Calculated properties

r²SCAN+U shifted to the HSE06 gap run on Li4Cr3Sn2V3O16 (space group No. 1) finished: calculated onset above band gap = 0.10 eV, onset of direct absorption at 10 per μm = 2.44 eV, direct absorption at 589 nm = 0.00 per μm, efficiency of an ideal solar cell 0.5 μm thick by direct absorption = 14.9 %